Formula, Symmetry, Method, Bulk modulus B [GPa]
CuTe2Cl, "P2_1/c, no. 14", r²SCAN+rVV10, 23
LaPd2Al, R-3m, DFT (r2SCAN), 90
Ag2GaAlTe4, "I-4, no. 82", r²SCAN+rVV10, 50
Re3MnIr4, "Pmm2, no. 25", DFT (r2SCAN), 344